DFT results

DFT (r2SCAN) predicts that MnRh3Al2 in P-3m1 has a Drude plasma energy ħΩ_p of 4.53 eV, a root mean square (RMS) electron velocity on the Fermi surface of 7.19 ×10⁵ m/s, an electrical resistivity times electron MFP of 17.6 ×10⁻¹⁶ Ω m², a smallest principal plasma frequency of 4.16 eV, a plasma frequency along the direction where it is highest of 4.71 eV and a resistivity × MFP along the best axis of 16.8 ×10⁻¹⁶ Ω m².
DFT (r2SCAN) predicts that La5In4Sn in P4/mmm has a Drude plasma energy ħΩ_p of 2.93 eV, a root mean square (RMS) electron velocity on the Fermi surface of 3.81 ×10⁵ m/s, an electrical resistivity times electron MFP of 30.0 ×10⁻¹⁶ Ω m², a smallest principal plasma frequency of 2.86 eV, a plasma frequency along the direction where it is highest of 2.97 eV and a resistivity × MFP along the best axis of 26.7 ×10⁻¹⁶ Ω m².
DFT (r2SCAN) predicts that CeAuGe in P63/mmc has a Drude plasma energy ħΩ_p of 1.29 eV, a root mean square (RMS) electron velocity on the Fermi surface of 2.59 ×10⁵ m/s, an electrical resistivity times electron MFP of 104 ×10⁻¹⁶ Ω m², a smallest principal plasma frequency of 0.84 eV, a plasma frequency along the direction where it is highest of 1.46 eV and a resistivity × MFP along the best axis of 91.1 ×10⁻¹⁶ Ω m².
DFT (r2SCAN) predicts that Y2Ir4InSn3 in P-4m2 has a Drude plasma energy ħΩ_p of 3.73 eV, a root mean square (RMS) electron velocity on the Fermi surface of 4.18 ×10⁵ m/s, an electrical resistivity times electron MFP of 16.5 ×10⁻¹⁶ Ω m², a smallest principal plasma frequency of 2.94 eV, a plasma frequency along the direction where it is highest of 4.07 eV and a resistivity × MFP along the best axis of 14.5 ×10⁻¹⁶ Ω m².
DFT (r2SCAN) gives Ti4Nb4Al in Fmmm a Drude plasma energy ħΩ_p of 2.32 eV, a root mean square (RMS) electron velocity on the Fermi surface of 1.93 ×10⁵ m/s, an electrical resistivity times electron MFP of 19.3 ×10⁻¹⁶ Ω m², a smallest principal plasma frequency of 1.74 eV, a plasma frequency along the direction where it is highest of 2.74 eV and a resistivity × MFP along the best axis of 15.2 ×10⁻¹⁶ Ω m².
DFT (r2SCAN) predicts that Zr6Pt2P in P-62m has a Drude plasma energy ħΩ_p of 2.13 eV, a root mean square (RMS) electron velocity on the Fermi surface of 2.14 ×10⁵ m/s, an electrical resistivity times electron MFP of 26.3 ×10⁻¹⁶ Ω m², a smallest principal plasma frequency of 1.67 eV, a plasma frequency along the direction where it is highest of 2.83 eV and a resistivity × MFP along the best axis of 16.3 ×10⁻¹⁶ Ω m².
DFT (r2SCAN) predicts that IrTeSe2 in P1 has a Drude plasma energy ħΩ_p of 0.45 eV, a root mean square (RMS) electron velocity on the Fermi surface of 2.41 ×10⁵ m/s, an electrical resistivity times electron MFP of 638 ×10⁻¹⁶ Ω m², a smallest principal plasma frequency of 0.21 eV, a plasma frequency along the direction where it is highest of 0.60 eV and a resistivity × MFP along the best axis of 408 ×10⁻¹⁶ Ω m².
DFT (r2SCAN) gives Sr2EuTeO6 in P21/c a Drude plasma energy ħΩ_p of 0.49 eV, a root mean square (RMS) electron velocity on the Fermi surface of 1.38 ×10⁵ m/s, an electrical resistivity times electron MFP of 457 ×10⁻¹⁶ Ω m², a smallest principal plasma frequency of 0.46 eV, a plasma frequency along the direction where it is highest of 0.51 eV and a resistivity × MFP along the best axis of 388 ×10⁻¹⁶ Ω m².
DFT (r2SCAN) gives CrNi4Pt7 in P-1 a Drude plasma energy ħΩ_p of 3.85 eV, a root mean square (RMS) electron velocity on the Fermi surface of 2.85 ×10⁵ m/s, an electrical resistivity times electron MFP of 11.2 ×10⁻¹⁶ Ω m², a smallest principal plasma frequency of 3.45 eV, a plasma frequency along the direction where it is highest of 4.35 eV and a resistivity × MFP along the best axis of 9.26 ×10⁻¹⁶ Ω m².
DFT (r2SCAN) predicts that Sc3Ir4Ga in Pmmm has a Drude plasma energy ħΩ_p of 1.70 eV, a root mean square (RMS) electron velocity on the Fermi surface of 3.97 ×10⁵ m/s, an electrical resistivity times electron MFP of 78.5 ×10⁻¹⁶ Ω m², a smallest principal plasma frequency of 1.36 eV, a plasma frequency along the direction where it is highest of 2.20 eV and a resistivity × MFP along the best axis of 44.6 ×10⁻¹⁶ Ω m².
DFT (r2SCAN) gives CoNiPt in Imm2 a Drude plasma energy ħΩ_p of 6.05 eV, a root mean square (RMS) electron velocity on the Fermi surface of 5.06 ×10⁵ m/s, an electrical resistivity times electron MFP of 8.39 ×10⁻¹⁶ Ω m², a smallest principal plasma frequency of 5.42 eV, a plasma frequency along the direction where it is highest of 6.95 eV and a resistivity × MFP along the best axis of 5.58 ×10⁻¹⁶ Ω m².
r²SCAN+rVV10 gives SrCaCuTe3 in Cmcm a Drude plasma energy ħΩ_p of 1.99 eV, a root mean square (RMS) electron velocity on the Fermi surface of 2.89 ×10⁵ m/s, an electrical resistivity times electron MFP of 37.3 ×10⁻¹⁶ Ω m², a smallest principal plasma frequency of 1.21 eV, a plasma frequency along the direction where it is highest of 2.63 eV and a resistivity × MFP along the best axis of 22.7 ×10⁻¹⁶ Ω m².